Computed values

r²SCAN gives TaMo2Cr [F-43m] an average QTAIM atomic volume of Ta of 15.2 Å^3, an average QTAIM atomic volume of Mo of 16.4 Å^3 and an average QTAIM atomic volume of Cr of 12.4 Å^3.
r²SCAN predicts that tetragonal ScIrGe [P4/nmm, #129] has a principal component of the electric field gradient at the scandium site of -2.68 ×10²¹ V/m², an asymmetry parameter η of the Sc EFG tensor of 0.00, a modulus of the scandium nuclear quadrupole coupling e²Qq/h of 14.3 MHz, a highest Sc NQR frequency of 3.05 MHz, a principal component of the electric field gradient at the germanium site of -5.54 ×10²¹ V/m² and an asymmetry parameter η of the Ge EFG tensor of 0.00.
r2SCAN+rVV10 gives K27NaLi4Si32 [R3] a ΔH<sub>f</sub> of -0.16 eV atom⁻¹.
r2SCAN+rVV10 predicts that monoclinic NaCa<sub>2</sub>Lu<sub>2</sub>AsSe<sub>2</sub>S<sub>2</sub> [C2/m, #12] has a mean atomic volume of 23.2 A^3/atom.